r²SCAN gives the (010) surface of YSc2In2N5 (Imm2) (4.6 Å film) a theoretical minimum direct band gap of 1.362 eV.

GGA-PBE predicts that a neutral missing Hf atom (v$_{Hf}$) in hexagonal HfZrN$_2$ (P-6m2) (36-site supercell, all Δμ = 0 relative to the elemental phases) has a formation energy of 3.77 eV.

HSE06 gives trigonal Rb$_2$Sb$_2$Al$_2$O$_7$ (P-3m1) (in the K$_2$Sb$_2$Al$_2$O$_7$ lattice) a theoretical electronic band gap of 4.50 eV.

r2SCAN+rVV10 gives monoclinic Bi$_2$Pd$_2$Pt$_7$Te$_6$ (Cm) a V/N of 22.6 Å^3/atom.

r2SCAN, with polar phonons by Feynman's polaron gives tetragonal AlTaO$_4$ (I4$_1$md) a Fröhlich polaron mass for electrons of 2.639 m_e and a hole large-polaron effective mass of 3.787 m_e.

GGA-PBE gives rhombohedral LiRuF$_6$ (R-3) a largest atom-resolved magnetic moment of 1.55 μB, a J$_s$ of 0.00 T and a lowest energy among non-FM spin configurations, referenced to FM of -6 meV per magnetic atom.

r²SCAN predicts that rhombohedral LuB$_2$C (R-3m) has a net magnetic moment μ of 0.00 μB per atom.

GGA-PBEsol gives hexagonal Sc$_2$NCl (P6$_3$/mmc) an electron-phonon resistivity at 300 K along the direction of highest conductivity of 15.71 μΩ·cm, a ratio of the largest to the smallest principal resistivity of 2.68, an electron-phonon resistivity at 77 K in the Ziman approximation of 1.32 μΩ·cm, a phonon-limited (1/ρ)(dρ/dT) at T = 300 K of 0.437 % per K, a τ$_{Drude}$(300 K) of 27.3 fs and a ħω_p (PBEsol) of 3.01 eV.

r2SCAN+rVV10 gives monoclinic Bi$_3$SbBrCl$_3$ (C2/m) a highest hole effective mass in any crystal direction of 13.82 m_e, a VB1–VB2 splitting at the VBM of 0.13 eV, a smallest vertical gap to the next band up among states near the conduction band edge of 0.05 eV, a minimum VB1–VB2 splitting over states near the VBM of 0.10 eV, a max(⟨m$_e$*⟩, ⟨m$_h$*⟩) of 0.72 m_e and an e–h directional contrast of 10.3.

r²SCAN gives cubic LiCa (Pm-3m) (wavelength: 633, thickness: 10) a lowest principal plasma energy of 5.72 eV, a lowest plasmon energy ħω_pl of 4.85 eV, an optical transmission window width above the lowest-energy plasmon of 0.00 eV and an energy width of the hyperbolic regime of 0.00 eV.

GGA-PBEsol predicts that cubic CdZn (Fd-3m) has a theoretical density of 8.179 g cm⁻³, a mean distance to the closest neighbouring atom of 2.862 Å, an a-axis length of 6.610 Å and a mean distance d$_{avg}$ of the 8 nearest atoms from the Cd site of 2.862 Å.

r²SCAN gives AcTeBr (Pmmn) a V/N of 43.9 Å^3/atom.

GGA-PBEsol gives tetragonal Ti$_2$HfC$_2$N (I4mm) a frequency of the lowest Γ-point optical mode (negative values denote imaginary frequencies) of 181.9 1/cm, a phonon-limited in-plane resistivity ρ$_{ab}$ at 300 K of 21.49 μΩ·cm, a phonon-limited resistivity along the c axis at 300 K of 16.19 μΩ·cm, an electron-phonon coupling strength λ of 0.454 and a 300 K electron mean free path of 7.218 nm.

r2SCAN+rVV10 predicts that tetragonal CaMn$_2$As$_2$ (I4/mmm) has a net magnetic moment μ of 0.00 μB per atom.

r²SCAN gives MgCd(SCN)4 (P21) a theoretical density of 1.50 g cm⁻³ and a cohesive energy (E$_{coh}$) of 4.67 eV per atom.

r²SCAN gives cubic Sn$_5$Si$_3$ (P-43m) (remark: doubtful: it includes the strain energy of another functional's geometry) a mixing energy relative to Sn and Si in the Fd-3m structure of 151.8 meV per atom.

GGA-PBEsol gives tetragonal ScInN$_2$ (P4/mmm) (under +2.4% shear between [001] and [110]) a polycrystalline longitudinal sound velocity of 7.366 km/s, a polycrystalline shear wave velocity of 4.293 km/s and a Debye characteristic temperature from elastic data of 621.4 K.

GGA-PBEsol predicts that tetragonal In$_3$AlP$_4$ (P-4m2) has a compression modulus of 71 GPa.

r²SCAN predicts that trigonal Zr$_3$TcOs$_2$ (P-3m1) has a theoretical density of 11.88 g cm⁻³, a decomposition energy (negative if stable) of -4 meV per atom, a cohesive energy (E$_{coh}$) of 7.19 eV per atom and a N(E$_F$) of 0.31 per eV per atom.

GGA-PBE gives rhombohedral Ag$_2$Ba$_7$Sr$_2$Se$_8$ (R-3m) a V/N of 35.0 Å^3/atom.

r2SCAN+U gives monoclinic TiMoF$_6$ (P2$_1$/c) a current spin polarization along the optimal direction of 0.0 %, a largest altermagnetic splitting between spin-up and spin-down bands of 0.00 eV, a mean altermagnetic spin-splitting energy ⟨ΔE⟩ of 0.000 eV and an energy of the lowest non-altermagnetic order relative to the lowest altermagnetic order of -2.4 meV per magnetic atom.

GGA-PBEsol predicts that tetragonal Ti$_2$VC$_2$N (I4mm) has a single-crystal elastic constant C33 of 576.2 GPa, a single-crystal elastic constant C44 of 192.5 GPa, a Drude plasma energy ħω_p averaged over directions of 5.085 eV, an ω$_p$ (basal plane) of 5.443 eV, a c-axis unscreened plasma energy of 4.282 eV and a ρ$_{0λ}$ averaged over transport directions of 9.279 10⁻¹⁶ Ω m².

r²SCAN gives orthorhombic LiMnTiO$_4$ (Imma) a largest atom-resolved magnetic moment of 3.24 μB, a J$_s$ of 0.00 T and a lowest energy among non-FM spin configurations, referenced to FM of -72 meV per magnetic atom.

MACE-MPA-0 (machine-learned potential) gives tetragonal Hf$_2$Zr$_3$S$_{10}$ (I4/mmm) a frequency of the lowest Γ-point optical mode (negative values denote imaginary frequencies) of -69.96 1/cm.